First-principles data

[r2SCAN] Zr₆Ta₂NbC₂N₇(011̄2) slab in #166: surface energy γ = 2.07 J/m2
[r2SCAN] LaMg4Rh in Pmma, (100) surface, ending in half a plane of Mg over Mg and LaMgRh: surface energy γ = 0.93 J/m2